Cu2HgSiSeTe3 in Cm, +3% biaxial strain in the (100) plane, other dimensions held
functional: GGA-PBEsol
density of states within about 0.2 eV of the Fermi level: 0.039 states/eV per atom
energy relative to the unstrained cell: 18.72 meV/atom
mean in-plane stress, positive in tension: 3.656 GPa

YTiAs in P4/nmm
functional: r²SCAN
field gradient Vzz (Y): -2.87 ×10²¹ V/m²
field gradient's asymmetry (Y): 0.00
field gradient Vzz (Ti): 1.93 ×10²¹ V/m²
field gradient's asymmetry (Ti): 0.00
quadrupole coupling size (Ti): 11.5 MHz
highest NQR line (Ti): 2.47 MHz

CoAuGe2 in R-3m
functional: r²SCAN
permittivity at 633 nm (ε1): 11
permittivity at 633 nm (ε2): 18

Cs2LiScCl6 in R-3m, Zr_Sc defect, site 3b at 0 0 0.5, in the growth that favours it most
functional: r2SCAN+rVV10 with HSE06 band edges
remark: further charges may be stable
formation energy with Fermi level at valence band top (charge +1): -3.82 eV
formation energy with Fermi level at valence band top (charge 0): 0.20 eV

Pd8Bi2Te in C2/m
functional: r²SCAN
formation energy: -0.2 eV/atom

Y3BiTe2 in Immm
functional: r2SCAN+rVV10
states at the Fermi level per eV per atom of its element (Y 4d): 0.79
states at the Fermi level per eV per atom of its element (Bi 6s): 0.007
states at the Fermi level per eV per atom of its element (Bi 6p): 0.11
states at the Fermi level per eV per atom of its element (Te 5s): 0.006
states at the Fermi level per eV per atom of its element (Te 5p): 0.070

Sr2NiAgP2 in P-6m2
functional: r²SCAN
nearest neighbours (Ag–P): 2.40 Å
nearest neighbours (Ni–P): 2.40 Å
nearest neighbours (Sr–Ni): 3.17 Å

Zr7Co2Pt2 in Imm2
functional: r²SCAN
permittivity at 633 nm (ε1): -3.0
permittivity at 633 nm (ε2): 22